Promethium on the calcium site (Pm_{Ca}) in Ca3B2N4 (Pnnm) (site 2a at 0 0 0) was studied in r2SCAN with HSE06 band edges (remark: further charges may be stable), where its number of unpaired spins in the +1 charge state (4f electrons not counted) equals 0.00 and its number of unpaired spins in the 0 charge state (4f electrons not counted) equals 1.